Task: estimate the r²SCAN+rVV10 result for Ge₅P₆Se₅ (space group Pm, monoclinic).
Answer: volume of the unit cell 1450 Å³, number of atoms in the cell 64 and volume per atom 22.66 Å³

Task: estimate the r²SCAN+rVV10 result for BePH3 (space group C2).
Answer: volume of the unit cell 258.0 Å³ and number of formula units Z 4

Task: estimate the DFT-r2SCAN result for PSiTi₄ (space group P4/mcc, tetragonal).
Answer: volume of the unit cell 179.5 Å³, number of formula units Z 2 and volume per atom 14.96 Å³

Task: estimate the DFT-PBEsol result for MgS₅SeZn₅ (space group P3m1, trigonal).
Answer: volume of the unit cell 243.5 Å³ and number of formula units Z 1

Task: estimate the DFT-HSE06 result for Li2GeBr4 (space group I4/mmm).
Answer: volume of the unit cell 419.7 Å³ and number of atoms in the cell 14

Q: What does r²SCAN+rVV10 give for Ni2TeS2 (space group P-1)?
A: The volume of the unit cell (60 atoms) is 1036 Å³.

Task: estimate the DFT-PBE result for chalcopyrite AgInSe₂ (space group I4̄2d, tetragonal).
Answer: volume of the unit cell (Z = 4) 461.5 Å³ and volume per atom 28.84 Å³

Q: What does PW91 give for TiCrSb2 (space group P-3m1) (remark: doubtful)?
A: The volume of the unit cell is 86.49 Å³ and the number of formula units Z is 1.

Q: What does vdW-DF-cx give for KSi (space group P3m1, trigonal)?
A: The volume of the unit cell (Z = 2) is 133.1 Å³.

Task: estimate the r²SCAN+rVV10 result for F₈Ge₂Ti (space group Pc, monoclinic).
Answer: volume of the unit cell (Z = 2) 304.9 Å³

Q: What does DFT-PBEsol give for GeSc₂Te (space group R3̄m, rhombohedral)?
A: The volume of the unit cell (hexagonal axes) is 269.6 Å³, the number of formula units Z is 3 and the volume per atom is 22.47 Å³.

Task: estimate the PET-MAD-S 1.6 (machine-learned potential) result for GaHf₅Zn₂ (space group I4/mmm, tetragonal).
Answer: volume of the unit cell (16 atoms) 299.5 Å³

Task: estimate the PET-OMat-S (machine-learned potential) result for CsCl-type TiZn.
Answer: volume of the unit cell 31.14 Å³, number of atoms in the cell 2 and volume per atom 15.57 Å³

Q: What does DFT-PBEsol give for AgBi₂BrS₃ (space group P2₁/m, monoclinic)?
A: The volume of the unit cell (Z = 2) is 326.1 Å³.

Task: estimate the r²SCAN+rVV10 result for C₁₅H₁₄N₂O (space group P2₁, monoclinic).
Answer: volume of the unit cell 584.3 Å³ and number of atoms in the cell 64

Task: estimate the DFT-PBEsol result for hexagonal diamond Si (space group P63/mmc).
Answer: volume of the unit cell (4 atoms) 80.20 Å³

Q: What does DFT-r2SCAN give for Zr3Be2Pb2Si2 (space group P-3m1)?
A: The volume of the unit cell (9 atoms) is 171.2 Å³.

Q: What does PET-OMAD-S (machine-learned potential) give for Pb₉Si₂Sn (space group P4̄m2, tetragonal)?
A: The volume of the unit cell (Z = 1) is 439.6 Å³.

Q: What does DFT-r2SCAN give for SnTc₂Zr (space group Fm3̄m, cubic)?
A: The volume of the unit cell is 276.8 Å³ and the number of atoms in the cell is 16.

Q: What does DFT-PBEsol give for AlTa₄ (space group I4/m, tetragonal)?
A: The volume of the unit cell is 174.7 Å³ and the number of atoms in the cell is 10.

Q: What does r²SCAN+rVV10 give for HgBr2 (space group Pa-3)?
A: The volume of the unit cell is 331.7 Å³, the number of formula units Z is 4 and the volume per atom is 27.64 Å³.

Task: estimate the DFT-PBEsol result for La₆MnN₂Zn (space group I4/mmm, tetragonal).
Answer: volume of the unit cell 463.5 Å³ and number of atoms in the cell 20

Task: estimate the PET-OMAD-S (machine-learned potential) result for K₂PdS₂ (space group Pbam, orthorhombic).
Answer: volume of the unit cell (Z = 2) 238.6 Å³

Task: estimate the DFT-PBE result for MgZn2PSb (space group P4mm).
Answer: volume of the unit cell 111.8 Å³, number of atoms in the cell 5 and volume per atom 22.36 Å³